With SCAN+rVV10, we obtain for Sn3Pb2Si3 [P3m1] a volume of the conventional unit cell of 238.2 Å³ and a number of atoms in the cell of 8.
With DFT-r2SCAN, we obtain for Ca2CuUS5 [Cmc21] a volume of the conventional unit cell of 838.8 Å³, a number of formula units Z of 4 and a volume per atom of 23.30 Å³.
Calculations on Ti3Al7 [C2/m] with DFT-r2SCAN yield a volume of the conventional unit cell of 313.4 Å³ and a number of atoms in the cell of 20.
With vdW-DF2, we obtain for Ag4S5O [C2] (remark: doubtful: it relaxed to a cell whose proportions differ from the given one's by over 8%) a volume of the conventional unit cell of 432.7 Å³ and a number of atoms in the cell of 20.
With vdW-DF2, we obtain for TiCoGa2 [Cmcm] a volume of the conventional unit cell (Z = 4) of 245.6 Å³.
Calculations on PdSi [Pm-3m] with DFT-r2SCAN yield a volume of the conventional unit cell of 28.01 Å³ and a number of formula units Z of 1.
Calculations on SrCo2N2 [I4/mcm] with r2SCAN+rVV10 yield a volume of the conventional unit cell of 294.7 Å³ and a number of atoms in the cell of 20.
With r2SCAN+rVV10, we obtain for Hg3SbBr2Cl [Pm] a volume of the conventional unit cell (7 atoms) of 227.2 Å³.
Calculations on ScTeSe [P1] with DFT-PBEsol yield a volume of the conventional unit cell of 139.3 Å³ and a number of atoms in the cell of 6.
Calculations on CrFeNi2 [Pmma] with DFT-r2SCAN yield a volume of the conventional unit cell (Z = 2) of 91.84 Å³.
Calculations on 3R-CuRhO2 with DFT-PBE yield a volume of the conventional unit cell (hexagonal axes, 12 atoms) of 146.2 Å³.
Calculations on Cs2Bi6O3S6Cl2 [C2/m] with DFT-r2SCAN yield a volume of the conventional unit cell of 1936 Å³ and a number of atoms in the cell of 76.
Calculations on In6Se7 [P21/m] with HSEsol yield a volume of the conventional unit cell of 657.0 Å³ and a number of atoms in the cell of 26.
With r2SCAN+D3(BJ), we obtain for InS [P63/mmc] a volume of the conventional unit cell (8 atoms) of 210.9 Å³.
Calculations on TiNiGeSi [Pmn21] with DFT-PBE yield a volume of the conventional unit cell of 111.8 Å³ and a number of atoms in the cell of 8.
Calculations on Na2MnCl4 [Pbam] with SevenNet-0 (machine-learned potential) yield a volume of the conventional unit cell (Z = 2) of 325.0 Å³ and a volume per atom of 23.22 Å³.